Simulation summary

Q: What does r2SCAN meta-GGA give for Sc3Al5O12 (No. 230)?
A: The total spin moment per formula unit is 0.00 μB.

Task: estimate the optB86b-vdW result for h-HoMnO3 (remark: in its own antiferromagnetic order; 4f moments left out).
Answer: magnetic moment per formula unit 0.00 μB